First-principles data

compound	space group	method	remark	result
YCoMnF7	P212121	r²SCAN+U	-	largest atomic moment 4.22 μB; lead of parallel spins over the best other order -11.6 meV per magnetic atom
Y4B3	I4/mmm	DFT-r2SCAN	-	largest atomic moment 0.09 μB; magnetisation 0.00 T; size of the spin polarisation at Fermi level 0.00 %; lead of parallel spins over the best other order -31 meV per magnetic atom
W6Co7	R-3m	DFT-r2SCAN	the magnetic order is undecided	largest atomic moment 1.87 μB; magnetisation 0.42 T; size of the spin polarisation at Fermi level 10 %; lead of parallel spins over the best other order -7 meV per magnetic atom
Sc7Ge2Te2	Imm2	r²SCAN+rVV10	-	largest atomic moment 0.40 μB; magnetisation 0.00 T; size of the spin polarisation at Fermi level 0.00 %; lead of parallel spins over the best other order -8 meV per magnetic atom
marcasite-type CoTe2	-	r²SCAN+rVV10	-	largest atomic moment 1.15 μB; magnetisation 0.18 T; size of the spin polarisation at Fermi level 100 %; lead of parallel spins over the best other order 86.6 meV per magnetic atom
KRuO3	P63/mmc	DFT-r2SCAN	-	largest atomic moment 1.26 μB; magnetisation 0.00 T
Ba4IrO6	R-3c	r²SCAN+rVV10	-	largest atomic moment 0.46 μB; magnetisation 0.00 T
Ba4Mg	C2/m	DFT-r2SCAN	-	largest atomic moment 0.16 μB; magnetisation 0.00 T; size of the spin polarisation at Fermi level 36 %